At the r2SCAN+rVV10 level, Ga4Sb3As (P-43m) shows a volume at 300 K of 27.10 Å³/atom, a density at 300 K of 5.51 g/cm³, a static bulk modulus of 59 GPa, a bulk modulus at 0 K of 58 GPa, a bulk modulus at 300 K of 58 GPa and a heat capacity at constant pressure at 300 K of 190.4 J/(mol K).